DFT results

crystal	symmetry	system	theory	result
Ba2CrN3	P-1	at 300 K	r²SCAN	lattice thermal conductivity along the a axis within a single 100 nm grain 1.7 W/mK; b-axis lattice thermal conductivity of a single 100 nm grain 2.0 W/mK; grain-interior phonon thermal conductivity parallel to c at 100 nm grain size 2.1 W/mK
Cs2Al2O(PO4)2	P-1	at 300 K	r²SCAN	grain-interior phonon thermal conductivity parallel to c at 100 nm grain size 0.67 W/mK
La2CuFeO6	R-3	at 300 K	r2SCAN+U	lattice thermal conductivity along the a axis within a single 100 nm grain 2.4 W/mK; b-axis lattice thermal conductivity of a single 100 nm grain 2.4 W/mK; grain-interior phonon thermal conductivity parallel to c at 100 nm grain size 2.8 W/mK
Na2CeCdO4	P2/m	at 300 K	r²SCAN	lattice thermal conductivity along the a axis within a single 100 nm grain 2.5 W/mK; b-axis lattice thermal conductivity of a single 100 nm grain 3.5 W/mK; grain-interior phonon thermal conductivity parallel to c at 100 nm grain size 1.8 W/mK
AlSnO(BO3)	Pnma	at 600 K	r²SCAN	lattice thermal conductivity along the a axis within a single 100 nm grain 2.5 W/mK; b-axis lattice thermal conductivity of a single 100 nm grain 4.0 W/mK; grain-interior phonon thermal conductivity parallel to c at 100 nm grain size 2.5 W/mK
CdBeS2	Pmc21	at 600 K	r²SCAN	lattice thermal conductivity along the a axis within a single 100 nm grain 4.2 W/mK; b-axis lattice thermal conductivity of a single 100 nm grain 2.0 W/mK; grain-interior phonon thermal conductivity parallel to c at 100 nm grain size 2.1 W/mK
CaMgCoF6	P-31c	at 300 K	r2SCAN+U	lattice thermal conductivity along the a axis within a single 100 nm grain 5.0 W/mK; b-axis lattice thermal conductivity of a single 100 nm grain 5.0 W/mK; grain-interior phonon thermal conductivity parallel to c at 100 nm grain size 3.6 W/mK
MnOF	C2/m	at 300 K	r2SCAN+U	lattice thermal conductivity along the a axis within a single 100 nm grain 4.1 W/mK; b-axis lattice thermal conductivity of a single 100 nm grain 13 W/mK; grain-interior phonon thermal conductivity parallel to c at 100 nm grain size 16 W/mK
BaLa2MnS5	I4/mcm	at 300 K	r²SCAN	lattice thermal conductivity along the a axis within a single 100 nm grain 1.1 W/mK; b-axis lattice thermal conductivity of a single 100 nm grain 1.1 W/mK; grain-interior phonon thermal conductivity parallel to c at 100 nm grain size 1.0 W/mK
CuGeSiP3	Cm	at 300 K	r²SCAN	lattice thermal conductivity along the a axis within a single 100 nm grain 7.6 W/mK; b-axis lattice thermal conductivity of a single 100 nm grain 13 W/mK; grain-interior phonon thermal conductivity parallel to c at 100 nm grain size 7.0 W/mK
LiRhS2	P-3m1	at 600 K	r²SCAN	lattice thermal conductivity along the a axis within a single 100 nm grain 5.3 W/mK; b-axis lattice thermal conductivity of a single 100 nm grain 5.3 W/mK; grain-interior phonon thermal conductivity parallel to c at 100 nm grain size 0.77 W/mK
Tb3CuSnS7	P63	at 600 K	r²SCAN	lattice thermal conductivity along the a axis within a single 100 nm grain 0.56 W/mK; b-axis lattice thermal conductivity of a single 100 nm grain 0.56 W/mK; grain-interior phonon thermal conductivity parallel to c at 100 nm grain size 0.64 W/mK
BaGeB2Se6	P1	at 300 K	r²SCAN	lattice thermal conductivity along the a axis within a single 100 nm grain 1.4 W/mK; b-axis lattice thermal conductivity of a single 100 nm grain 1.3 W/mK; grain-interior phonon thermal conductivity parallel to c at 100 nm grain size 1.2 W/mK
CaMnOSe	Cmc21	at 300 K	r²SCAN	lattice thermal conductivity along the a axis within a single 100 nm grain 3.1 W/mK; b-axis lattice thermal conductivity of a single 100 nm grain 1.9 W/mK; grain-interior phonon thermal conductivity parallel to c at 100 nm grain size 2.6 W/mK
SrGa2S4	I422	at 300 K	r²SCAN	lattice thermal conductivity along the a axis within a single 100 nm grain 1.4 W/mK; b-axis lattice thermal conductivity of a single 100 nm grain 1.4 W/mK; grain-interior phonon thermal conductivity parallel to c at 100 nm grain size 5.4 W/mK
Ca2Sb	I4/mmm	at 300 K	r2SCAN+rVV10	lattice thermal conductivity along the a axis within a single 100 nm grain 3.3 W/mK; b-axis lattice thermal conductivity of a single 100 nm grain 3.3 W/mK; grain-interior phonon thermal conductivity parallel to c at 100 nm grain size 1.9 W/mK
Gd3InO6	R-3	at 600 K	r²SCAN	lattice thermal conductivity along the a axis within a single 100 nm grain 3.6 W/mK; b-axis lattice thermal conductivity of a single 100 nm grain 3.6 W/mK; grain-interior phonon thermal conductivity parallel to c at 100 nm grain size 3.0 W/mK
V4Co5As5	I-4	at 300 K	r²SCAN	lattice thermal conductivity along the a axis within a single 100 nm grain 8.9 W/mK; b-axis lattice thermal conductivity of a single 100 nm grain 8.9 W/mK; grain-interior phonon thermal conductivity parallel to c at 100 nm grain size 10 W/mK
Ca3Hf2ZrN6	C2/m	at 600 K	r²SCAN	lattice thermal conductivity along the a axis within a single 100 nm grain 4.2 W/mK; b-axis lattice thermal conductivity of a single 100 nm grain 4.1 W/mK; grain-interior phonon thermal conductivity parallel to c at 100 nm grain size 2.5 W/mK
CaMg6ZnO8	P4/mmm	at 600 K	r²SCAN	lattice thermal conductivity along the a axis within a single 100 nm grain 3.8 W/mK; b-axis lattice thermal conductivity of a single 100 nm grain 3.8 W/mK; grain-interior phonon thermal conductivity parallel to c at 100 nm grain size 3.0 W/mK
Sr2Mn3O8	C2/m	at 600 K	r2SCAN+U	lattice thermal conductivity along the a axis within a single 100 nm grain 3.3 W/mK; b-axis lattice thermal conductivity of a single 100 nm grain 4.0 W/mK; grain-interior phonon thermal conductivity parallel to c at 100 nm grain size 4.8 W/mK
PrPS4	I41/acd	at 600 K	r²SCAN	lattice thermal conductivity along the a axis within a single 100 nm grain 0.87 W/mK; b-axis lattice thermal conductivity of a single 100 nm grain 0.87 W/mK; grain-interior phonon thermal conductivity parallel to c at 100 nm grain size 0.89 W/mK
ScAlCO	P63mc	at 300 K	r²SCAN	lattice thermal conductivity along the a axis within a single 100 nm grain 17 W/mK; b-axis lattice thermal conductivity of a single 100 nm grain 17 W/mK; grain-interior phonon thermal conductivity parallel to c at 100 nm grain size 12 W/mK
CaNiPt3O8	R-3m	at 600 K	r2SCAN+U	lattice thermal conductivity along the a axis within a single 100 nm grain 8.9 W/mK; b-axis lattice thermal conductivity of a single 100 nm grain 8.9 W/mK; grain-interior phonon thermal conductivity parallel to c at 100 nm grain size 1.4 W/mK